Simulation summary

HSE gives MgCoGe2O6 [C2/c] (remark: without scattering by spins) an a-axis lattice thermal conductivity at 300 K (BTE, HSE06) of 12.08 W m⁻¹ K⁻¹, a κ_lat along the b axis at 300 K from the phonon Boltzmann equation in HSE06 of 7.98 W m⁻¹ K⁻¹, a κL along c at 300 K (HSE06, phonon BTE) of 7.70 W m⁻¹ K⁻¹, a Tr(κL)/3 of the isotope-pure crystal at 300 K from the phonon Boltzmann equation with HSE06 of 9.58 W m⁻¹ K⁻¹ and a maximum directional lattice thermal conductivity κ_lat at T = 300 K (BTE with HSE06 force constants) of 13.22 W m⁻¹ K⁻¹.

HSE predicts that LaBaTlSi₃O₉ [Cc, #9] has an a-axis lattice thermal conductivity at 300 K (BTE, HSE06) of 0.72 W m⁻¹ K⁻¹, a κ_lat along the b axis at 300 K from the phonon Boltzmann equation in HSE06 of 0.67 W m⁻¹ K⁻¹, a κL along c at 300 K (HSE06, phonon BTE) of 0.80 W m⁻¹ K⁻¹, a phonon mean free path at which the normalized cumulative κL reaches 0.5 (BTE with HSE06, T = 300 K) of 12.4 nm, a Tr(κL)/3 of the isotope-pure crystal at 300 K from the phonon Boltzmann equation with HSE06 of 0.76 W m⁻¹ K⁻¹ and a 4ph share of the total scattering rate of heat-carrying phonons at 300 K (HSE06 phonon BTE) of 25.2 %.

HSE gives pyrophanite (TiMnO₃) [R3̄, #148] (remark: without scattering by spins) an a-axis lattice thermal conductivity at 300 K (BTE, HSE06) of 7.43 W m⁻¹ K⁻¹, a κ_lat along the b axis at 300 K from the phonon Boltzmann equation in HSE06 of 7.43 W m⁻¹ K⁻¹, a κL along c at 300 K (HSE06, phonon BTE) of 6.32 W m⁻¹ K⁻¹, a Tr(κL)/3 of the isotope-pure crystal at 300 K from the phonon Boltzmann equation with HSE06 of 7.07 W m⁻¹ K⁻¹ and a maximum directional lattice thermal conductivity κ_lat at T = 300 K (BTE with HSE06 force constants) of 7.43 W m⁻¹ K⁻¹.